Calculated properties

formula & symmetry & method & result \\
\hline
PbNa$_{4}$Cl$_{6}$ & Cmcm & r2SCAN & unit cell volume (44 atoms) 1044 Å³ \\
WAlO4 & Cmmm & PBEsol & volume of the conventional unit cell (Z = 2) 118.9 Å³ \\